r²SCAN with HSE06 band edges gives Mg_Cu in Ba1 Cu2 F2 Se2 Sr1 (P4mm) (remark: further charges may be stable) a transition level (−1/+1) above Ev of 2.30 eV and a transition level (−1/+1) below Ec of 0.23 eV.
hybrid DFT (HSE06) gives V_Ge in wurtzite-stannite Cu2CdGeS4 (Pmn21) a double donor level (+1/+2) above Ev of 0.27 eV, a double donor level (+1/+2) below Ec of 1.41 eV and a triple acceptor level (−3/−2) above Ev of 1.59 eV.